First-principles data

Formula; Symmetry; Case; Method; Remark; Work function φ [eV]; experimental value
trigonal Ga3Sc9O2; P-3m1, no. 164; (10-10) surface, outermost layer 2 Sc, subsurface ScGaO, 2 Sc and ScGaO; r2SCAN; -; 3.3; -
hcp Sc; P63/mmc; (0001) surface, ending in Sc over Sc; r2SCAN; -; 3.8; Sc (hcp, P63/mmc): work function 3.5 eV
tetragonal TaSe4; P4/mcc, no. 124; (210) surface, outermost layer Se, subsurface Se, Se and Se; r2SCAN; -; 4.5; -
NbSeTe; -; freestanding sheet, two stacked monolayers, same orientation, selenium over hollow sites; r²SCAN+D3(BJ); doubtful; 5.2; -
monoclinic Tc2Nb2C3; C2/m, no. 12; (101) surface; PBEsol; -; 4.2; -
tetragonal Pd6ZrY; P4/mmm, no. 123; (112) surface; r2SCAN; -; 4.3; -
monoclinic Cu4Ba3As4; C2/m, no. 12; (011) surface; r2SCAN; -; 2.4; -
GeSSe; -; As substituting for Se in a sheet, 5.56% As; HSE06; doubtful; 3.9; -
bcc V; -; (001) surface, d_slab = 8.9 Å; r²SCAN+rVV10; doubtful: a missing or small moment may come from starting with too little spin, or none; 3.9; V (Im-3m): work function 4.44 eV (contact potential)
hexagonal Ru3Mn3MgAs4; P-6m2, no. 187; (10-11) surface, outermost layer Mg, subsurface Ru; r2SCAN; -; 3.7; -
rhombohedral NiB4; R-3m, no. 166; (11-20) surface, d_slab = 5.8 Å; r2SCAN; -; 5.3; -
Sr2Pt2Al3; C2/m; (100) surface, 14.6 Å film; r²SCAN+SOC; -; 3.0; -
Ca3Au4; R-3; (11-20) surface, ending in Ca over Au; r2SCAN; -; 2.8; -
Sr2FeMoO6; I4/m; (101) surface, ending in half a plane of Fe over O; r2SCAN; -; 3.3; -
InCr3VTe8; R3m; (10-11) surface, ending in In over 4 Te; r²SCAN+rVV10; -; 5.4; -
orthorhombic In5Ir2Ba; Immm, no. 71; (010) surface; r2SCAN; -; 3.7; -
orthorhombic AlCo2Ho6; Immm, no. 71; (011) surface, outermost layer half a layer of Al, subsurface Ho; r2SCAN; -; 3.2; -
Mg6Pt2Ag; P-3m1; (10-10) surface, 8.0 Å film; r²SCAN+SOC; -; 3.8; -
TiMn2Ga5; I4/mmm; (100) surface, 3.8 Å film; PBEsol; -; 4.5; -
LuMn3B2; P6/mmm; (30-31) surface; r2SCAN; -; 3.8; -
monoclinic Be3RuCo2; C2/m, no. 12; (010) surface; r2SCAN; -; 4.7; -
BaPt3Cu2; P6/mmm; (10-10) surface; r2SCAN; -; 2.6; -
orthorhombic Ru2GdB2; Fddd, no. 70; (001) surface, d_slab = 4.9 Å; HSE06; -; 3.2; -
monoclinic TiZr5C6; C2/m, no. 12; (100) surface, d_slab = 20.8 Å; vdW-DF-C09; doubtful; 3.9; -
rhombohedral Sc5N4; R-3m, no. 166; (10-17) surface; r2SCAN; -; 2.8; -
rhombohedral AlFe4VSi2; R-3m, no. 166; (0001) surface, outermost layer half a layer of Fe, subsurface Al; r2SCAN; -; 4.5; -
ThRhGa; P-62m; (11-21) surface, ending in Ga over Rh; r2SCAN; -; 3.8; -
orthorhombic Zn2Y; Imma, no. 74; (011) surface; r2SCAN; -; 3.3; -
YbB12; Fm-3m; (001) surface, 11.2 Å film; LDA; -; 5.2; YbB12 (phase not stated): work function 4.2 eV (compact sample, effective value at 1900 K, thermionic emission)
orthorhombic AlWO4; Cmmm, no. 65; (010) surface, d_slab = 10.0 Å; r²SCAN+rVV10; -; 5.2; -
Heusler GaCo2Ta; -; (110) surface, d_slab = 8.3 Å; PBEsol; -; 4.7; -
orthorhombic AlRuTi2; Pmma, no. 51; (001) surface; PBEsol; -; 4.5; -